Ge3MoF9 (Cc); r²SCAN+U; electron mass within layers: 1.8 m_e; electron density of states mass: 1.8 m_e; effective density of conduction states at 300 K: 5.9e+19 per cm³; distance to the next conduction band of its spin: 0.16 eV; distance to the conduction bottom of the other spin: 0.10 eV; hole mass: 9.1 m_e
LaYS3 (P21/m), at 600 K; r2SCAN; lattice thermal conductivity: 1.0 W/(m K); isotopically pure lattice thermal conductivity: 1.0 W/(m K); lattice thermal conductivity in 100 nm grains: 0.92 W/(m K); lattice thermal diffusivity: 0.60 mm²/s; isochoric heat capacity: 1.70 MJ/(m³ K); heat capacity weighted anharmonic linewidth percent of frequency: 5.0
Gd2RbCsTe4 (No. 187); r²SCAN+rVV10; electron density of states mass: 0.96 m_e; effective density of conduction states at 300 K: 2.4e+19 per cm³; distance to the next conduction band of its spin: 0.00 eV; hole mass: 0.75 m_e; hole density of states mass: 2.2 m_e; effective density of valence states at 300 K: 8.2e+19 per cm³
Mg4SiS6 (Cc); r2SCAN; strongest Raman line: 427 cm-1; strongest Raman line percent of area: 29; strongest Raman line efficiency: 260 ×10⁻⁹ per cm per sr; total Raman efficiency: 910 ×10⁻⁹ per cm per sr; mean electronic permittivity: 4.22
MgTaPd6 (P4/mmm); r2SCAN; bulk modulus: 173 GPa
LiCrTe2O6 (No. 143); HSE06, on the structure from r²SCAN+U, of the electrons alone, at long wavelengths; refractive index: 1.990; birefringence: 0.202
AgY2Te (No. 63); r²SCAN+rVV10; width of hyperbolic range: 0.00 eV; mean interband ε2 from 800 to 2500 nm: 27
Ca5La3Cu8O16 (P4/mmm); r2SCAN; shear modulus: 63 GPa; Young's modulus: 165 GPa
WTa10(40-3) slab (No. 12), WTa10-terminated, with WTa10 beneath; r2SCAN; outer atoms move out from slab middle (Ta): -0.09 Å; outer atoms move out from slab middle (W): -0.20 Å
AlInZnTe4 (No. 82); r²SCAN+rVV10; highest phonon frequency: 329 cm-1; highest longitudinal phonon frequency at gamma: 327 cm-1; mean phonon frequency: 136 cm-1; Debye temperature of the mean phonon frequency: 261 K; widest phonon gap: 72 cm-1; zero point energy: 25.3 meV/atom
GdAl3 (R-3m); r2SCAN; elastic constant (C11): 122 GPa; elastic constant (C12): 28.9 GPa; elastic constant (C13): 52.0 GPa; elastic constant (C33): 163 GPa; elastic constant (C44): 73.9 GPa; elastic constant (C14): -2.3 GPa
Y3CuN (Cmcm); r2SCAN; bulk modulus: 83 GPa
Sc5Ge2Bi2 (No. 64); r2SCAN; quadrupole coupling size (Bi): 112 MHz; highest NQR line (Bi): 18.0 MHz
C2H8N4O4S2 (No. 2); r²SCAN+rVV10; formation energy: -0.6 eV per atom
Ni7Co2MoW2 (No. 12), ε_biax = -1.5% in the (010) plane; EAM (force field); energy relative to the unstrained cell: 5.916 meV/atom; mean in-plane stress, positive in tension: -5.352 GPa
AgPt4Ba2Ge3 (No. 115); r2SCAN; electrons per atom (filled shells, Ge 4s): 1.6; band centre from the Fermi level (filled shells, Ge 4s): -8.79 eV; electrons per atom (filled shells, Ge 4p): 3.0; band centre from the Fermi level (filled shells, Ge 4p): -3.52 eV
GaAl5P5As (Pm), Si substituting for P (site 1 of 5), 1 in 10; PBEsol; substitution energy: 2.5 eV
Bi5InSr2 (No. 139); r²SCAN+rVV10; states at the Fermi level: 0.57 per eV per atom
La4ZnSe2S (P2/m); r²SCAN+rVV10; field gradient Vzz (Zn): 3.59 ×10²¹ V/m²; field gradient's asymmetry (Zn): 0.82; quadrupole coupling size (Zn): 10.6 MHz; highest NQR line (Zn): 2.89 MHz; field gradient Vzz (S): -0.91 ×10²¹ V/m²; field gradient's asymmetry (S): 0.78
ordered V3Al0.5Ga0.5 (No. 115), ε_biax = -0.5% in the (001) plane; r2SCAN; calculated band gap: 0.0 eV
ordered Ge0.125Si0.875 (No. 215); r2SCAN; mean Bader basin volume (Ge): 23.1 Å³; mean Bader basin volume (Si): 20.1 Å³
InFe2CuSe4 (No. 121); r²SCAN+U and PBEsol+U (remark: signs depend on the cell's orientation); piezoelectric stress coefficient (e14): 0.05 C/m²; piezoelectric stress coefficient (e36): 0.05 C/m²
KPbC2O6 (No. 15); r2SCAN; volume: 14 Å³ per atom
PbMgCdF6 (P-31c); r2SCAN; field gradient Vzz (Pb): -1.19 ×10²¹ V/m²; field gradient's asymmetry (Pb): 0.00; field gradient Vzz (Mg): 0.23 ×10²¹ V/m²; field gradient's asymmetry (Mg): 0.00; quadrupole coupling size (Mg): 1.08 MHz; highest NQR line (Mg): 0.325 MHz